DFT results

Te₂O₃F₂ in P-1 was studied in r2SCAN+D4, where its unit cell volume equals 202.1 Å³ and its number of atoms in the cell equals 14. Within r²SCAN, the strontium niobium oxide SrNb₃O₆ in P6₃22 is found to have a unit cell volume of 282.2 Å³ and a number of atoms in the cell of 20.